{"formula": "Rh6IrPd", "sg": "C2/m", "xc": "r²SCAN", "E above hull [meV per atom]": 32, "E_coh [eV/atom]": 5.46, "density of states at the Fermi level [per eV per atom]": 1.19, "bare linear specific-heat coefficient γb [mJ/(mol K²)]": 22.48, "theoretical density [g/cm³]": 13.67, "formation energy E_f calculated with spin–orbit coupling (SOC) [eV/atom]": 0.015}
{"formula": "Ni3Co4Ga", "sg": "P4/mmm", "xc": "PBEsol+DMFT", "electronic specific heat coefficient [mJ/(mol K²)]": 108.00}
{"formula": "Ba2CaCu3O6", "sg": "P4/mmm", "xc": "r2SCAN+U", "E above hull [meV per atom]": 48, "density of states at the Fermi level [per eV per atom]": 0.39, "bare linear specific-heat coefficient γb [mJ/(mol K²)]": 11.0, "theoretical density [g/cm³]": 5.60}
{"formula": "monoclinic double perovskite barium neodymium niobate (Ba2NdNbO6)", "sg": "C2/m", "xc": "r²SCAN", "heat capacity at 50 K and constant volume [J/(mol K)]": 59, "heat capacity at 100 K and constant volume [J/(mol K)]": 118, "heat capacity at 200 K and constant volume [J/(mol K)]": 182, "heat capacity at 298 K and constant volume [J/(mol K)]": 211, "heat capacity at 600 K and constant volume [J/(mol K)]": 238, "heat capacity at 1000 K and constant volume [J/(mol K)]": 245}
{"formula": "NbO (niobium(II) oxide)", "sg": "Pm-3m", "case": "[001], [110] shear strain component = +2.25%", "xc": "PBEsol+DMFT", "electronic specific heat coefficient [mJ/(mol K²)]": 2.536, "lab value": "unstrained NbO (ordered defect NaCl, Pm-3m): Sommerfeld coefficient = 2.48 mJ/(mol K²)"}
{"formula": "TiCN2", "sg": "R-3m", "case": "double counting: fixed, bands: pbesol, kelvin: 600", "xc": "PBEsol+DMFT at 600 K with a fixed double counting", "magnetic-ion contribution to the states at the poorer edge of the DMFT gap (0 if there is no gap or a wide band sets it) [%]": 0.00, "electronic heat capacity coefficient by DMFT [mJ/(mol K²)]": 5.2}
{"formula": "IrPdAl2", "sg": "P4/mmm", "xc": "r²SCAN", "E above hull [meV per atom]": 21, "E_coh [eV/atom]": 5.56, "density of states at the Fermi level [per eV per atom]": 0.21, "bare linear specific-heat coefficient γb [mJ/(mol K²)]": 1.96, "theoretical density [g/cm³]": 10.55, "formation energy E_f calculated with spin–orbit coupling (SOC) [eV/atom]": -0.944}
{"formula": "AuZn3 with 2/8 of the Au sublattice occupied by Co and 7/24 of the Zn sublattice by Sn", "xc": "r²SCAN", "remark": "it fails the test of stability", "volumetric change from elements to compound [%]": -0.504, "ΔfH [eV/atom]": -0.0467, "energy relative to the lowest-energy decomposition products [eV/atom]": 0.090}
{"formula": "TlBa2Sr2V3O12", "sg": "I41/acd", "xc": "r2SCAN, harmonic", "band-edge frequency ratio f_upper/f_lower of the first phononic bandgap calculated with r2SCAN (1 if no gap exists)": 1.22, "phonon zero-point energy computed with the r2SCAN functional [meV per atom]": 61.4, "phonon entropy at 298 K calculated with r2SCAN [J/(mol K)]": 502}
{"formula": "Ti6O", "sg": "P-31c", "xc": "r²SCAN", "heat capacity at 50 K and constant volume [J/(mol K)]": 19.6, "heat capacity at 100 K and constant volume [J/(mol K)]": 72.8, "heat capacity at 200 K and constant volume [J/(mol K)]": 130.9, "heat capacity at 298 K and constant volume [J/(mol K)]": 151.9, "heat capacity at 600 K and constant volume [J/(mol K)]": 168.0, "heat capacity at 1000 K and constant volume [J/(mol K)]": 172.2}
{"formula": "TiIr3Ga2", "sg": "P4/mmm", "case": "5 GPa", "xc": "PBEsol+DMFT", "electronic specific heat coefficient [mJ/(mol K²)]": 6.480}
{"formula": "Ba2Pd6GaB", "sg": "R-3m", "xc": "r²SCAN", "E above hull [meV per atom]": 36, "E_coh [eV/atom]": 4.36, "density of states at the Fermi level [per eV per atom]": 0.42, "bare linear specific-heat coefficient γb [mJ/(mol K²)]": 10.0, "theoretical density [g/cm³]": 8.46}
{"formula": "Mo2RhPt", "sg": "Pmmm", "xc": "PBEsol+DMFT", "electronic specific heat coefficient [mJ/(mol K²)]": 7.812}
{"formula": "NbAuAl2", "sg": "P4/mmm", "case": "at the lattice parameters of NbRhAl2", "xc": "PBEsol+DMFT", "electronic specific heat coefficient [mJ/(mol K²)]": 3.204}
{"formula": "LiCu3", "sg": "Pm-3m", "xc": "r2SCAN, quasi-harmonic to first order, at constant pressure, with the electrons' part, if any", "Cp(300 K) from r2SCAN [J/(mol K)]": 92.8}
{"formula": "YCo2Zn", "sg": "R3m", "case": "(11-20) surface, 4.0 Å film", "xc": "PBEsol+DMFT", "electronic specific heat coefficient [mJ/(mol K²)]": 35.832}
{"formula": "Pd2CuAl3", "sg": "P4/mmm", "xc": "r²SCAN", "E above hull [meV per atom]": 25, "E_coh [eV/atom]": 4.49, "density of states at the Fermi level [per eV per atom]": 0.26, "bare linear specific-heat coefficient γb [mJ/(mol K²)]": 3.72, "theoretical density [g/cm³]": 7.17}
{"formula": "Hf4TaN4", "sg": "I4/m", "xc": "a learned potential, quasi-harmonic to first order, at constant pressure, without any electrons' part, on a structure that the potential relaxed and DFT didn't", "MLIP-predicted specific heat at constant pressure at 300 K [J/(mol K)]": 180.0}
{"formula": "Sn-alloyed AuIn2 (Sn site fraction 3/14 on the In sublattice)", "xc": "r²SCAN", "volumetric change from elements to compound [%]": 1.94, "ΔfH [eV/atom]": -0.2803, "energy relative to the lowest-energy decomposition products [eV/atom]": 0.0017}
{"formula": "Mn3SnC", "sg": "Pm-3m", "xc": "r²SCAN", "heat capacity at 50 K and constant volume [J/(mol K)]": 26.5, "heat capacity at 100 K and constant volume [J/(mol K)]": 65.0, "heat capacity at 200 K and constant volume [J/(mol K)]": 96.0, "heat capacity at 298 K and constant volume [J/(mol K)]": 108.5, "heat capacity at 600 K and constant volume [J/(mol K)]": 120.0, "heat capacity at 1000 K and constant volume [J/(mol K)]": 123.0}
{"formula": "Zr3Ru2Ag", "sg": "P4/mmm", "xc": "r²SCAN", "E above hull [meV per atom]": 61, "E_coh [eV/atom]": 5.88, "density of states at the Fermi level [per eV per atom]": 0.57, "bare linear specific-heat coefficient γb [mJ/(mol K²)]": 8.04, "theoretical density [g/cm³]": 8.84}
{"formula": "Co2NiSi3P6", "sg": "C2", "case": "-2.4% biaxial strain in the (010) plane", "xc": "PBEsol+DMFT", "electronic specific heat coefficient [mJ/(mol K²)]": 15.19}
{"formula": "In17Al18BP36", "sg": "Pm", "case": "element: B", "xc": "r2SCAN, harmonic, at constant volume", "harmonic phonon specific heat Cph at 298 K using the r2SCAN functional [J/(mol K)]": 1541}
{"formula": "SnSi7", "sg": "R3", "xc": "r²SCAN", "frequency of the lowest Γ-point optical mode (negative values denote imaginary frequencies) [1/cm]": 109.5, "Cp(300 K) [J/(mol K)]": 168.24, "entropy at 298.15 K [J/(mol K)]": 186.32}
{"formula": "La4CoCu3", "sg": "P4/mmm", "xc": "r²SCAN", "E above hull [meV per atom]": 72, "E_coh [eV/atom]": 4.08, "density of states at the Fermi level [per eV per atom]": 0.82, "bare linear specific-heat coefficient γb [mJ/(mol K²)]": 15.52, "theoretical density [g/cm³]": 6.99}
{"formula": "Zr2V2Rh", "sg": "I4/mmm", "xc": "r²SCAN", "E above hull [meV per atom]": 53, "E_coh [eV/atom]": 5.56, "density of states at the Fermi level [per eV per atom]": 0.76, "bare linear specific-heat coefficient γb [mJ/(mol K²)]": 8.95, "theoretical density [g/cm³]": 7.44}
{"formula": "AgAuF6", "sg": "P312", "xc": "r²SCAN", "lattice vibrational entropy at 50 K [J/(mol K)]": 34.4, "lattice vibrational entropy at 100 K [J/(mol K)]": 84.8, "lattice vibrational entropy at 200 K [J/(mol K)]": 171.2, "lattice vibrational entropy at 298 K [J/(mol K)]": 235.2, "lattice vibrational entropy at 600 K [J/(mol K)]": 363.2, "lattice vibrational entropy at 1000 K [J/(mol K)]": 462.4}
{"formula": "NbFeNi14", "sg": "P4/mmm", "xc": "r²SCAN", "E above hull [meV per atom]": 50, "E_coh [eV/atom]": 4.82, "density of states at the Fermi level [per eV per atom]": 1.16, "bare linear specific-heat coefficient γb [mJ/(mol K²)]": 43.5, "theoretical density [g/cm³]": 9.14}
{"formula": "MoWB", "sg": "P4/mbm", "case": "1/1 superlattice", "xc": "PBEsol+DMFT", "electronic specific heat coefficient [mJ/(mol K²)]": 5.070}
{"formula": "CsCl-type LaCd", "xc": "r²SCAN", "E above hull [meV per atom]": 0.0, "E_coh [eV/atom]": 2.87, "density of states at the Fermi level [per eV per atom]": 0.99, "bare linear specific-heat coefficient γb [mJ/(mol K²)]": 4.64, "theoretical density [g/cm³]": 6.88}
{"formula": "Fe3RuIr12", "sg": "P4/mmm", "xc": "r²SCAN", "E above hull [meV per atom]": 13, "E_coh [eV/atom]": 6.69, "density of states at the Fermi level [per eV per atom]": 0.80, "bare linear specific-heat coefficient γb [mJ/(mol K²)]": 30.2, "theoretical density [g/cm³]": 19.29, "formation energy E_f calculated with spin–orbit coupling (SOC) [eV/atom]": -0.089}
{"formula": "Mg4Cu2In5", "sg": "P2/m", "xc": "r²SCAN", "E above hull [meV per atom]": 22, "E_coh [eV/atom]": 2.53, "density of states at the Fermi level [per eV per atom]": 0.32, "bare linear specific-heat coefficient γb [mJ/(mol K²)]": 8.4, "theoretical density [g/cm³]": 5.84}